Computed values

At the DFT-r2SCAN level, the (100) surface plane of MgFr2F4 (I4/mmm) (slab thickness = 10.5 Å) shows a calculated band gap of 5.05 eV. According to DFT-r2SCAN, the (131) surface plane of Ga3SrBa (Cmcm) (Ga-terminated, with Ga and Ba beneath) has a surface energy of 0.66 J/m². At the DFT-HSE06 level, Na3AlH2P2O9 (C2/m) shows a calculated band gap of 6.48 eV. At the DFT-r2SCAN level, ZnAgSrBa (Amm2) shows a nearest neighbours (Ag–Zn) of 2.74 Å, a nearest neighbours (Sr–Zn) of 3.33 Å and a nearest neighbours (Ba–Ag) of 3.46 Å. According to r²SCAN+SOC, Ca2Au2Al (C2/c) has a density of states within about 0.2 eV of the Fermi level of 0.514 states/eV per atom. According to DFT-r2SCAN, PtAg2I3Br (Amm2) (at the lattice parameters of K2PtI3Br) has a calculated band gap of 0.70 eV. At the DFT-r2SCAN level, Co9NdSi4 (I4/mcm) shows a states at the Fermi level per eV per atom of its element (Nd 5d) of 0.37, a states at the Fermi level per eV per atom of its element (Co 3d) of 0.38 and a states at the Fermi level per eV per atom of its element (Si 3p) of 0.22. According to r²SCAN and r²SCAN+rVV10, 3R-MoSeS (R3m) has a static dielectric constant of 12.9. According to r²SCAN with HSE06 band edges, Be on Al's site in alpha-Al2O3 (R-3c) has a zero phonon line (electron capture at charge 0) of 5.96 eV, a relaxation energy (electron capture at charge 0) of 1.41 eV, a mean phonon energy (electron capture at charge 0) of 79 meV, a lower bound on the Huang Rhys factor (electron capture at charge 0) of 17.8, a classical barrier to nonradiative capture (electron capture at charge 0) of 3.66 eV and an emission peak if radiative (electron capture at charge 0) of 4.55 eV. According to DFT-PBEsol, SrAsH (P21/m) (under biaxial strain of +1.6% in the (010) plane, other dimensions fixed) (remark: without LO-TO splitting) has a highest zone-center phonon of 1873 cm⁻¹. According to r²SCAN+U, FeKO2 (I-42d) has a bulk modulus of 60 GPa. According to DFT-r2SCAN, CsGd(SO4)2 (P-3) has an electrons per atom (filled shells, Cs 5p) of 6.0, a band centre from the valence band top (filled shells, Cs 5p) of -5.30 eV, an electrons per atom (filled shells, Gd 5d) of 1.1, a band centre from the valence band top (filled shells, Gd 5d) of -4.02 eV, an electrons per atom (filled shells, Gd 4f) of 7.1 and a band centre from the valence band top (filled shells, Gd 4f) of -2.30 eV. According to DFT-r2SCAN, SnZnBaF6 (P3) has a rms displacement along one axis at 0 K (Ba) of 0.041 Å, a rms displacement along one axis at 0 K (Zn) of 0.046 Å, a rms displacement along one axis at 0 K (Sn) of 0.043 Å and a rms displacement along one axis at 0 K (F) of 0.072 Å. According to DFT (LDA), PtCoGeSi (Pmc21) has a formation energy of -0.60 eV per atom. At the DFT-r2SCAN level, PbAg2S3 (Cmc21) (remark: without LO-TO splitting) shows a highest zone-center phonon of 302 cm⁻¹. At the r²SCAN+U level, CoCuAg2F6 (P21/c) shows a field gradient Vzz (Co) of 9.43 ×10²¹ V/m², a field gradient's asymmetry (Co) of 0.29, a quadrupole coupling size (Co) of 95.7 MHz and a highest NQR line (Co) of 20.3 MHz. At the DFT-r2SCAN level, Sn2Pd6Ge (P-6) shows a volume of 16.4 Å³ per atom. According to DFT-r2SCAN, Ag2Mg3Ca (P6/mmm) (remark: metallic, and in good metals electrons carry most of the heat) has a bulk over shear modulus of 1.90, a longitudinal sound speed of 4.45 km/s, a transverse sound speed of 2.48 km/s, a mean sound speed of 2.76 km/s, a Debye temperature of 289 K and a minimum lattice thermal conductivity of 0.65 W/(m K). According to PET-MAD-S 1.6 (machine-learned potential), ordered Ga0.5Al0.5P0.75Sb0.25 (R3m) has a lowest optical phonon at the zone centre (negative if imaginary) of 50.94 cm⁻¹. At the r²SCAN+SOC level, AlSe (Fm-3m) (at the lattice parameters of InSe) shows a density of states within about 0.2 eV of the Fermi level of 0.526 states/eV per atom and a mean Fermi velocity of 7.548 10⁵ m/s. According to r²SCAN+rVV10, Y2LaCaSe4 (P2/m) has a mean Bader basin volume (Ca) of 13.8 Å³, a mean Bader basin volume (La) of 23.0 Å³, a mean Bader basin volume (Y) of 16.2 Å³ and a mean Bader basin volume (Se) of 33.0 Å³. At the rev-vdW-DF2 level, LuSbTe (I4/mmm) (remark: without LO-TO splitting) shows a highest zone-center phonon of 133 cm⁻¹. According to r²SCAN+U, SrMn2P2O8 (P-1) has a formation energy of -2.71 eV per atom. According to DFT-r2SCAN, Zr3Li2N4 (P63/mmc) has a volume of 11.0 Å³ per atom.